Simulation summary

Compound  Symmetry  Functional  Result
C1 S1 Ti1 Zr1  P63mc  DFT (r2SCAN)  modulus of the titanium nuclear quadrupole coupling e²Qq/h 2.30 MHz; maximum titanium nuclear quadrupole resonance (NQR) frequency 0.494 MHz; electric field gradient Vzz at C 0.44 ×10²¹ V/m²; EFG asymmetry (C) 0.00; electric field gradient Vzz at S 2.42 ×10²¹ V/m²; EFG asymmetry (S) 0.00
NbPdPt2  Pmmn  DFT (r2SCAN)  modulus of the palladium nuclear quadrupole coupling e²Qq/h 125 MHz; maximum palladium nuclear quadrupole resonance (NQR) frequency 36.8 MHz